First-principles data

At the DFT-HSE06 level, La3GdO [Pm-3m] shows a computed band gap of 0.0 eV. According to DFT-HSE06, Tl3(SeO4)F [P-43m] has a computed band gap of 3.5 eV. At the DFT-HSE06 level, monoclinic Pa2O3Br4 [C2/m] shows a computed band gap of 3.1 eV. According to DFT-HSE06, cubic K2SiCl6 [Fm-3m] has a computed band gap of 4.3 eV. According to DFT-HSE06, tetragonal MgNiO2 (magnesium nickel oxide) [I4_1/amd] (+1% biaxial strain parallel to (001)) (remark: not the ground state) has a computed band gap of 3.6 eV. At the DFT-HSE06 level, trigonal Li2AcRhH8 (lithium actinium rhodium hydride) [P-3m1] shows a computed band gap of 2.9 eV. According to DFT-r2SCAN, monoclinic Ca3Au7Ge4 (calcium gold germanide) [C2/m] has a computed band gap of 0.0 eV. At the DFT-HSE06 level, rhombohedral RbCd3(CO3)4 [R32] shows a computed band gap of 0.0 eV. At the DFT-HSE06 level, HfZn3Ga3 [R-3m] (on the lattice of VZn3Ga3) shows a computed band gap of 0.0 eV. According to DFT-HSE06, cubic HfNb3CN3 [Pm-3m] has a computed band gap of 0.0 eV. At the an optimally tuned hybrid with spin-orbit coupling level, Ga2Si2O7 [P21/c] shows a computed band gap of 7.5 eV. According to DD-RSH-CAM with spin-orbit coupling, orthorhombic Cs2AgVSe4 (cesium silver vanadium selenide) [Fddd] has a computed band gap of 2.4 eV.